| Formula | Symmetry | Method | Calculated band gap [eV] |
|---|---|---|---|
| WTl4O5 | P-1 | HSE06 hybrid DFT | 2.25 |